First-principles data

| formula | space group | theory | result |
|---|---|---|---|
| monoclinic NpPdPbSe3 | P2_1/m | r2SCAN+rVV10 | energy above hull 68 meV/atom; cohesive energy 4.45 eV/atom; states at Fermi level 0.10 per eV per atom; unenhanced Sommerfeld coefficient 1.32 mJ/(mol K²); density 8.50 g/cm³; formation energy with spin-orbit coupling -0.964 eV/atom |
| rhombohedral Y4GeS3 | R-3m | DFT (r2SCAN) | energy above hull 61 meV/atom; cohesive energy 5.63 eV/atom; states at Fermi level 0.26 per eV per atom; unenhanced Sommerfeld coefficient 4.96 mJ/(mol K²); density 4.86 g/cm³ |
| tetragonal AgPd14Nb | P4/mmm | DFT (r2SCAN) | energy above hull 27 meV/atom; cohesive energy 4.32 eV/atom; states at Fermi level 0.82 per eV per atom; unenhanced Sommerfeld coefficient 30.9 mJ/(mol K²); density 11.58 g/cm³ |
| tetragonal AuIrBa2Ge | P4/nmm | DFT (r2SCAN) | energy above hull 64 meV/atom; cohesive energy 4.36 eV/atom; states at Fermi level 0.66 per eV per atom; unenhanced Sommerfeld coefficient 7.75 mJ/(mol K²); density 7.86 g/cm³; formation energy with spin-orbit coupling -0.642 eV/atom |